Simulation summary

crystal	symmetry	functional	remark	result
monoclinic NO<sub>2</sub>Ti<sub>2</sub>	#15	DFT-r2SCAN	-	net magnetic moment 0.00 μB/formula unit
monoclinic AlMnO<sub>5</sub>P	#12	DFT-r2SCAN	-	net moment per formula unit 0.00 μB
orthorhombic Fe<sub>7</sub>Ni	#65	DFT-PBE	another spin order may be lower	magnetic moment per formula unit 17.55 μB
orthorhombic NiO<sub>4</sub>PtZn	#74	r2SCAN+U	-	magnetic moment per formula unit 0.00 μB
KAg(NO3)F	P212121	DFT-r2SCAN	-	total magnetic moment per formula unit 0.00 μB
monoclinic CrCl<sub>2</sub>·2H<sub>2</sub>O	#12	r2SCAN+U+rVV10	-	total magnetic moment 0.00 μB per formula unit
monoclinic perovskite BiMnO<sub>3</sub>	#15	DFT-r2SCAN	-	total magnetic moment per formula unit 4.0 μB
Sr2CuNiCoFeN4	P4mm	DFT-r2SCAN	the magnetic order is undecided	magnetic moment 5.39 μB/formula unit